Computed values

CoRh$_{2}$Pt$_{9}$ (P4/mmm, No. 123) by r2SCAN meta-GGA → elastic tensor component C$_{11}$ 349 GPa, elastic tensor component C$_{12}$ 215 GPa, elastic tensor component C$_{13}$ 210 GPa, elastic tensor component C$_{33}$ 341 GPa, elastic tensor component C$_{44}$ 103 GPa, elastic tensor component C$_{66}$ 106 GPa